Sr3Pd3Al2 in Pnma by r²SCAN => mean Bader effective charge Q_B of Sr 1.32 e, mean Bader effective charge Q_B of Pd -2.01 e, mean Bader effective charge Q_B of Al 1.04 e
Mg6Zn2S3O2SeTe2 in Pmm2 by MACE-MPA-0 (machine-learned potential) (remark: doubtful: it relaxed to a cell whose proportions differ from the given one's by over 8%) => ΔH_f -1.2 eV atom⁻¹
YCu3P2 in P-3m1 by r²SCAN => mean atomic volume 15 Å³/atom
Hf3PtAu2Zn3 in P-62m by r²SCAN => V_zz(Hf) -5.32 ×10²¹ V/m², Hf quadrupolar coupling constant C_Q (absolute value) 433 MHz, highest Hf NQR frequency 89.7 MHz, V_zz(Zn) -0.88 ×10²¹ V/m², electric field gradient asymmetry η at the zinc nucleus 0.15
WOBr4 in I4 by r2SCAN+rVV10 => E_hull 0.0 meV/atom, atomization energy per atom 3.86 eV atom⁻¹, D_calc 5.50 g/cm^3, formation energy per atom including spin-orbit coupling -0.988 eV atom⁻¹ [observed: formation enthalpy = -130.1 kcal/mol (298 K)]
amorphous Si40N40O20, Re substitutional on Si, mean over sites by HSE (remark: this method missed its lab check in oxides; a learned potential made the glass) => vertical trap level above the valence band edge for q = -1 → 0 1.54 eV, E_c − E_vert(-1→0) 3.14 eV
Ta4BSe5 in C2/m by r²SCAN => compression modulus 77 GPa
Cs2LiScCl6 in R-3m by r2SCAN+rVV10 and r2SCAN => valence-band Fröhlich constant 6.08, average ħω_LO 30 meV
MgTi4Ir5 in P4/mmm by r²SCAN => real part ε_1 of the complex permittivity for 633 nm light 12, Im(ε) at 633 nm 23
Pd4AgSe in P2_1/m by r²SCAN => L* (CIELAB colour) 81, a* value 0.00, CIE b* 4, CIE 1976 a,b chroma 4
Ta4Nb5V in P4/mmm by r²SCAN => N(E_F) including spin-orbit coupling 1.31 per eV per atom, E_coh with spin-orbit coupling 6.63 eV atom⁻¹
C14H10Ag2N2O9 in C2/c by HSE => theoretical minimum vertical gap between the valence and conduction bands 3.36 eV, theoretical SOC-corrected band gap 3.28 eV